Crystal	Space group	Case	Method	Remark	Result	experiment
ZnO	F-43m	at 6 GPa	DFT-r2SCAN	-	directional harmonic mean hole mass ⟨1/m_h*⟩⁻¹ 0.517 m₀	ZnO (wurtzite, P63mc) at ambient pressure: hole mass = 0.59 m_e (single value)
GeSiO4	Ima2	at 3 GPa	DFT-PBE	doubtful	directional harmonic mean hole mass ⟨1/m_h*⟩⁻¹ 2.028 m₀	-
3C-SiC	F4̄3m	+4.5% isotropic strain within the (110) plane	DFT (LDA)	-	directional harmonic mean hole mass ⟨1/m_h*⟩⁻¹ 0.522 m₀; elastic strain energy 69.27 meV/atom; average in-plane stress (σ_xx + σ_yy)/2 (tensile > 0) 22.65 GPa	unstrained SiC (3C, F-43m): hole mass = 0.45 m_e
InAl₂P₃	I4̄m2	in the InAl₂As₃ lattice	SCAN	-	directional harmonic mean hole mass ⟨1/m_h*⟩⁻¹ 0.281 m₀	-
cubic SrF₂	-	-0.75% isotropic strain within the (110) plane	DFT-r2SCAN	doubtful	directional harmonic mean hole mass ⟨1/m_h*⟩⁻¹ 2.203 m₀	-
GaBNP	P3m1	(0001) in-plane biaxial strain of +3%, no out-of-plane cell relaxation	DFT-r2SCAN	-	directional harmonic mean hole mass ⟨1/m_h*⟩⁻¹ 0.373 m₀; elastic strain energy 27.46 meV/atom; average in-plane stress (σ_xx + σ_yy)/2 (tensile > 0) 11.62 GPa	-
Rb₂SnAs₂	Ibam	-	SCAN	-	directional harmonic mean hole mass ⟨1/m_h*⟩⁻¹ 1.173 m₀	-
zinc-blende BP	-	-4.5% isotropic strain within the (111) plane	WC	-	directional harmonic mean hole mass ⟨1/m_h*⟩⁻¹ 0.285 m₀	-
rock-salt NaH	-	-	WC	-	directional harmonic mean hole mass ⟨1/m_h*⟩⁻¹ 1.412 m₀	-
GaAl₂N₃	I4/mmm	-0.75% isotropic strain within the (100) plane	DFT-PBE	doubtful	directional harmonic mean hole mass ⟨1/m_h*⟩⁻¹ 0.743 m₀	-
Zn₃STe₂	I4̄m2	-	DFT (LDA)	-	directional harmonic mean hole mass ⟨1/m_h*⟩⁻¹ 0.197 m₀	-
Zn2SeTe	P3m1	-	DFT (LDA)	-	directional harmonic mean hole mass ⟨1/m_h*⟩⁻¹ 0.200 m₀; Hill shear modulus 27.53 GPa; Young's modulus (Voigt–Reuss–Hill average) 71.84 GPa; c11 100.1 GPa; c12 45.46 GPa	-